sodium lanthanum titanate in No. 31 by r²SCAN -> total spin moment per formula unit 0.00 μB
Sr4SbS2 in No. 63 by r2SCAN+rVV10 -> total spin moment per formula unit 0.00 μB
LaNdO3 in No. 156 by HSE06 (remark: other calculations of this phase find no net moment) -> total spin moment per formula unit 3.0 μB
D022 VPt3 in No. 139 by WC (remark: other calculations of this phase find no net moment) -> total spin moment per formula unit 0.53 μB
Ti2Os3As in P-3m1 by r²SCAN -> total spin moment per formula unit 0.00 μB
Ag2HgGeSeS3 in No. 8 by r²SCAN -> total spin moment per formula unit 0.00 μB
Ca2NiWO6 in No. 225 by r²SCAN (remark: other calculations of this phase find no net moment) -> total spin moment per formula unit 2.0 μB
Tl2MgBr4 in No. 65 by r2SCAN+rVV10 -> total spin moment per formula unit 0.00 μB
Li2ScGa in No. 216 by r²SCAN -> total spin moment per formula unit 0.00 μB
Co12In4C3 in No. 123 by r²SCAN -> total spin moment per formula unit 2.45 μB
CrSi in P213 by r²SCAN (remark: the magnetic order is undecided) -> total spin moment per formula unit 0.6 μB
Ti2CoSi in F-43m by RPBE (remark: another spin order may be lower) -> total spin moment per formula unit 3.01 μB
BaCu6O4 in Pbcn by r2SCAN+U -> total spin moment per formula unit 0.00 μB
α-titanium nitride iodide by r2SCAN+D4 -> total spin moment per formula unit 0.00 μB
LaLuFe2O6 in No. 155 by r²SCAN (remark: another spin order may be lower) -> total spin moment per formula unit 9.97 μB
barite-type calcium sulfate by r²SCAN -> total spin moment per formula unit 0.00 μB
YVO3 in Pnma by HSE06 -> total spin moment per formula unit 2.0 μB
RbZr2Ir3Pd2Al2As2 in P63/mmc by r²SCAN -> total spin moment per formula unit 0.00 μB
RbTcHCl6 in P1 by r2SCAN+rVV10 -> total spin moment per formula unit 0.00 μB
CoAl in Pnma by r²SCAN (remark: another spin order may be lower) -> total spin moment per formula unit 0.87 μB
ZrCd in No. 99 by r²SCAN (remark: the magnetic order is undecided) -> total spin moment per formula unit 0.00 μB
Pd2TiIn in No. 225 by RPBE -> total spin moment per formula unit 0.00 μB
CuAu2RhO4 in No. 10 by r²SCAN -> total spin moment per formula unit 0.00 μB
Sc2CrTeO8 in No. 65 by r²SCAN -> total spin moment per formula unit 0.00 μB